First-principles data

- Ni4SiB (Pnma): r2SCAN meta-GGA field gradient Vzz (Si) 4.11 ×10²¹ V/m², field gradient's asymmetry (Si) 0.71, field gradient Vzz (B) 0.20 ×10²¹ V/m², field gradient's asymmetry (B) 0.85, quadrupole coupling size (B) 0.197 MHz, highest NQR line (B) 0.110 MHz
- AgAl(SO4)2 (C2/m): r2SCAN meta-GGA field gradient Vzz (Ag) -5.91 ×10²¹ V/m², field gradient's asymmetry (Ag) 0.67, field gradient Vzz (Al) 0.65 ×10²¹ V/m², field gradient's asymmetry (Al) 0.99, quadrupole coupling size (Al) 2.29 MHz, highest NQR line (Al) 0.608 MHz